Computed values

KSbO3-type potassium bismuthate, neutral vacant potassium site (Va_K) (3-fold site), 60 atoms per supercell, pure elements as reference by SCAN+rVV10 (remark: doubtful: it includes the strain energy of another functional's geometry) -> formation enthalpy 5.11 eV
Ca2Ni3RhP4 [P-4m2] by r2SCAN meta-GGA -> volume scaling exponent of the magnetic moment 4.62, incompressibility K 129 GPa
SiBiTe3 [R-3, No. 148] by r2SCAN+D3(BJ)-ATM -> frequency of the lowest Γ-point optical mode (negative values denote imaginary frequencies) 30.82 cm^-1
Ru5Pt [Amm2, No. 38] by r2SCAN meta-GGA -> average Bader charge of Ru 0.09 e, average Bader charge of Pt -0.46 e
PdNb2Se6 [C2/m, No. 12], arsenic dopant on a selenium site (As_Se) (site 2 of 3), 1-in-30 replacement by r2SCAN meta-GGA (remark: doubtful: it includes the strain energy of another functional's geometry) -> substitutional energy 1.38 eV
orthorhombic indium vanadate by r2SCAN meta-GGA -> VRH shear modulus G 45.73 GPa, E_VRH 116.9 GPa, Poisson's ratio νH in the Hill approximation 0.278, polycrystalline longitudinal elastic wave velocity vl 5.643 km/s, transverse sound velocity vt of the polycrystalline aggregate 3.128 km/s, Debye temperature from elastic constants 434.6 K
film of Si(111) (Fd-3m) on Sc2Si2O7(110) (C2/m) by r2SCAN+rVV10 -> ideal work of separation (W_sep) 1.25 J/m^2, shortest interatomic distance across the interface 1.77 Å, interface dipole 1.28 eV
Ni3Ge [P63/mmc], -2.4% uniaxial strain along [1-100] by DFT (PBEsol) (remark: without LO-TO splitting) -> highest-frequency Γ mode without LO–TO splitting 310 cm^-1